Calculated properties

PBE run on D022 Al3Nb, +1% [110] uniaxial strain finished: computed band-gap energy = 0.00 eV [measured: unstrained Al3Nb (tI8 (Al3Ti type), I4/mmm): band gap = 0 eV (a metal, no gap)]